Simulation summary

At the r2SCAN meta-GGA level, Hf$_{3}$MnN$_{4}$ (I4/mmm, #139) shows a magnetic moment per atom of 0.0 μB per atom. According to r2SCAN meta-GGA, GaSi$_{2}$V (P4/nmm, #129) has a magnetic moment per atom of 0.0 μB per atom.